We ran r2SCAN-L on Mo8Si3Ge in P422 and found that its unit cell volume (12 atoms) is 177.1 Å³ and its volume per atom is 14.76 Å³.